DFT results

Ca2TiO9P2 [Cc, monoclinic] | DFT-r2SCAN (remark: without LO-TO splitting) | highest zone-center phonon frequency: 1148 cm-1
GaGeSe [R-3m], at 300 K | r2SCAN+rVV10 | lattice thermal conductivity within one 100 nm grain (a): 10 W/(m K) | lattice thermal conductivity within one 100 nm grain (b): 10 W/(m K) | lattice thermal conductivity within one 100 nm grain (c): 0.74 W/(m K)
lead indium nitride PbInN [P4/nmm, tetragonal] | optB86b-vdW | formation energy: 0.39 eV/atom
α-Ni2P2O7 [P21/c], at 300 K | r2SCAN+U | lattice thermal conductivity within one 100 nm grain (a): 4.1 W/(m K) | lattice thermal conductivity within one 100 nm grain (b): 3.3 W/(m K) | lattice thermal conductivity within one 100 nm grain (c): 3.7 W/(m K)
Sc-Mn-Cu compound Sc5MnCu4 [P4/mmm, tetragonal] | DFT-r2SCAN | resistivity times mean free path along worst axis: 45.3 ×10⁻¹⁶ Ω m²
Na2HgIn3 [Pmm2] | DFT-r2SCAN | volume: 25.4 Å³/atom
Ta5W3 [P4/mmm] | MN15-L | density of states within about 0.2 eV of the Fermi level: 0.901 states/eV per atom
Sr2CaGa4 [Immm] | DFT-r2SCAN | interband ε2 (3 eV): 10 | interband ε2 (5 eV): 5.6
Pd-Pt-Cu compound Pd2Pt3Cu [C2/c, monoclinic] | DFT-r2SCAN | colour CIELAB (L*): 88 | colour CIELAB (a*): 1 | colour CIELAB (b*): 4 | colour CIELAB (C*): 4
ordered AlP0.8Sb0.2 [Imm2, orthorhombic] | DFT-PBEsol | volume: 22.0 Å³/atom
Ti2F13 [P-1] | r2SCAN+rVV10 | mean Bader basin volume (Ti): 6.8 Å³ | mean Bader basin volume (F): 14.4 Å³
cerium tin oxide CeSnO4 [P4/nmm, tetragonal], 2 + 2 superlattice | DFT-HSE06 | volume: 12.0 Å³/atom
WS2/In2Se3-tet vdW heterojunction | r2SCAN+rVV10 with HSE06 band edges (remark: this method failed a lab check: barrier for holes) | hole barrier from the lower sheet into the upper: 0.371 eV
θ-TaN [P-6m2, hexagonal] | HSE06 + spin-orbit coupling | undoped conductivity over relaxation time (300 K): 3.2 ×10¹⁸ per Ω m s | undoped conductivity over relaxation time (600 K): 5.4 ×10¹⁸ per Ω m s | undoped conductivity over relaxation time (900 K): 8.4 ×10¹⁸ per Ω m s
ZrTiAl [P63/mmc] | DFT-r2SCAN | shear modulus: 68 GPa | Young's modulus: 170 GPa
cesium gold silicide CsAu3Si2 [Pmmn, orthorhombic], (001)-oriented surface | DFT-r2SCAN | work function: 3.92 eV
HfSrSi3O9 [P-6c2, hexagonal] | DFT-r2SCAN | electron density of states mass: 0.53 m_e | effective density of conduction states at 300 K: 9.6e+18 per cm³ | distance to the next conduction band: 0.75 eV | hole mass: 3.2 m_e | hole density of states mass: 7.2 m_e | effective density of valence states at 300 K: 4.9e+20 per cm³
m-HfO2, O interstitial complexed with a Si dopant on a Hf site | PBE0 (remark: some electrons of Si_Hf–O_i(-4) may be the host's own; Si_Hf–O_i(-4) may not be converged; some electrons of Si_Hf(-2) may be the host's own) | binding energy (positive if they attract) (Si_Hf(-2) + O_i(-2) → Si_Hf–O_i(-4)): -0.03 eV
magnesium beryllium tin phosphide MgBeSn2P4 [I-4, tetragonal] | r2SCAN with HSE06 band edges | p type limit above valence band: 0.59 eV | n type limit below conduction band: 0.23 eV
CrV3P6O24 [R3, rhombohedral] | r2SCAN+U | site moments (Cr): 2.39 μB
C2H3InO5 [I-42d, tetragonal] | r2SCAN+rVV10 and r2SCAN | strongest infrared line: 1574 cm-1 | strongest infrared line's intensity: 1118 km/mol | total infrared intensity: 5391 km/mol | highest polar longitudinal frequency: 3627 cm-1
InAgGeS4 [I-4, tetragonal] | r2SCAN+rVV10 and r2SCAN (remark: signs depend on the cell's orientation) | piezoelectric strain coefficient (d14): -10.6 pC/N | piezoelectric strain coefficient (d15): -3.3 pC/N | piezoelectric strain coefficient (d31): 3.7 pC/N | piezoelectric strain coefficient (d36): -21.4 pC/N
Al2B6P2Sb5As [Cm] | PET-OMAD-S (machine-learned potential) | volume: 17.9 Å³/atom
Y2AsBi [P4/nmm, tetragonal] | HISS (remark: without LO-TO splitting) | highest zone-center phonon frequency: 260 cm-1